Computed values

PdSrSi3 (I4mm, No. 107) was studied in r2SCAN, where its density of electronic states g(E) within roughly 0.2 eV on either side of the Fermi level equals 0.317 states/eV per atom, its unscreened plasma energy averaged over polarisation directions equals 5.231 eV, its basal-plane Drude plasma energy ħω_p equals 5.753 eV, its Drude plasma energy ħω_p along the c axis equals 3.986 eV, its directionally averaged resistivity–mean free path product equals 15.12 10⁻¹⁶ Ω m² and its ρλ figure of merit for basal-plane transport equals 13.06 10⁻¹⁶ Ω m².
Within r²SCAN+rVV10, the LaRh(010)/BiS2(10-1) interface (remark: this method failed a lab check: work of separation) is found to have a work of separation per unit area of 2.78 J m⁻².
C16H22CdN4O8 (P-1, No. 2) was studied in r²SCAN+rVV10, where its C11 equals 40.9 GPa, its C12 equals 16.2 GPa, its C13 equals 8.4 GPa, its C22 equals 62.2 GPa, its C23 equals 22.1 GPa and its C33 equals 38.3 GPa.
Within r2SCAN, RhPdGe2 (Pmn21) is found to have a plasma frequency of 3.71 eV, a root mean square (RMS) electron velocity on the Fermi surface of 5.01 ×10⁵ m/s, a ρ·λ of 20.5 ×10⁻¹⁶ Ω m², a ħω_p,min of 2.97 eV, a plasma frequency along the direction where it is highest of 4.83 eV and a ρλ along the most favorable axis of 14.7 ×10⁻¹⁶ Ω m².
Electrons in rubidium monofluorophosphate (Rb2PO3F) (Pnma, No. 62) was studied in r²SCAN+SOC, where its Seebeck coefficient α for a doping density of 1e+18/cm³ at 900 K equals -544 μV/K, its Seebeck coefficient α for a doping density of 1e+19/cm³ at 900 K equals -348 μV/K and its Seebeck coefficient α for a doping density of 1e+20/cm³ at 900 K equals -164 μV/K.
Within r²SCAN, with independent particles, Tl3Pr (Pm-3m, No. 221) is found to have a film extinction coefficient at 193 nm of 1.88, a n_film(193 nm) of 0.72 and a thickness for OD 3 at 193 nm of 62 nm.
Within HSE06 with spin-orbit coupling, BeSi3As2 (P-4m2, No. 115) is found to have a theoretical band gap of 1.1 eV.
Within DD-RSH-CAM, an Al-on-Mg substitution (Al(Mg)) in GaMg2CuSe4 (I-42m, No. 121) (remark: further charges may be stable) is found to have a (0/+1) defect level above the top of the valence band of 3.01 eV and a (0/+1) defect level below the bottom of the conduction band of 0.03 eV.